When La2MgZn4In3 in P-4m2 is calculated with r²SCAN, the abs(C_Q) for Mg is 4.50 MHz and the max. NQR freq. (Mg) is 1.35 MHz.

We ran r2SCAN+rVV10 on BaCuBi3 in Pmn21 and found that its abs(C_Q) for Cu is 6.21 MHz and its max. NQR freq. (Cu) is 3.11 MHz.

When MgRu2Si2 in I4/mmm is calculated with r²SCAN, the abs(C_Q) for Ru is 96.9 MHz, the max. NQR freq. (Ru) is 29.1 MHz, the principal EFG component V_zz at the Si site is 0.26 ×10²¹ V/m² and the (V_xx − V_yy)/V_zz at the Si site is 0.00.

We ran r²SCAN on TiRh6Ge (titanium rhodium germanide) in P4/mmm and found that its abs(C_Q) for Ge is 1.15 MHz and its max. NQR freq. (Ge) is 0.192 MHz.

We ran r²SCAN on CaZrAs2O8 in I-4m2 and found that its abs(C_Q) for Zr is 16.7 MHz and its max. NQR freq. (Zr) is 5.02 MHz.

When HfVAl2 intermetallic in P4/mmm is calculated with r²SCAN, the abs(C_Q) for V is 3.02 MHz, the max. NQR freq. (V) is 0.647 MHz, the principal EFG component V_zz at the Al site is -2.25 ×10²¹ V/m², the (V_xx − V_yy)/V_zz at the Al site is 0.60, the abs(C_Q) for Al is 7.96 MHz and the max. NQR freq. (Al) is 2.25 MHz.

We ran r²SCAN on Ta2PdAl3 intermetallic in P63/mmc and found that its abs(C_Q) for Pd is 95.0 MHz, its max. NQR freq. (Pd) is 28.5 MHz, its principal EFG component V_zz at the Al site is -0.87 ×10²¹ V/m², its (V_xx − V_yy)/V_zz at the Al site is 0.54, its abs(C_Q) for Al is 3.07 MHz and its max. NQR freq. (Al) is 0.878 MHz.

When Ta4MoMn in P4/mmm is calculated with r²SCAN, the abs(C_Q) for Mn is 17.0 MHz and the max. NQR freq. (Mn) is 5.09 MHz.

We ran r²SCAN on BaCa3Mg4 intermetallic in P4/mmm and found that its abs(C_Q) for Mg is 1.17 MHz and its max. NQR freq. (Mg) is 0.320 MHz.

We ran r²SCAN on BaH2O in P4/nmm and found that its abs(C_Q) for O is 7.86 MHz and its max. NQR freq. (O) is 2.36 MHz.

We ran r²SCAN on ScTaNb2C4 in P2/m and found that its abs(C_Q) for Ta is 451 MHz and its max. NQR freq. (Ta) is 95.1 MHz.

We ran r²SCAN on Na3MnIn3S8 (sodium manganese indium sulfide) in R-3m and found that its abs(C_Q) for Mn is 3.14 MHz, its max. NQR freq. (Mn) is 0.942 MHz, its principal EFG component V_zz at the In site is 2.83 ×10²¹ V/m², its (V_xx − V_yy)/V_zz at the In site is 0.03, its abs(C_Q) for In is 52.8 MHz and its max. NQR freq. (In) is 8.80 MHz.